Simulation summary

Calculations on Se substituting for Si at the TiSi(010)/Si(110) interface (1.59 x 10^14 cm^-2) with DFT-r2SCAN (remark: the contact is strongly strained; an idealized interface; this method failed its lab check) yield an impurity energy at the interface relative to the Si interior of -2.30 eV, a segregation energy from bulk TiSi of -1.64 eV and a transfer energy from bulk Si to bulk TiSi of -0.66 eV.
Calculations on F as an interstitial at the interface of NiGe(001) on Ge(001) (1.03×10¹⁴ per cm²) with DFT-HSE06 (remark: another sort of site lies lower; the contact is strongly strained; an idealized interface; the same calculation in r2SCAN failed its lab check) yield an impurity energy at the interface relative to the Ge interior of -1.81 eV, a segregation energy from bulk NiGe of -3.03 eV and a transfer energy from bulk Ge to bulk NiGe of 1.22 eV.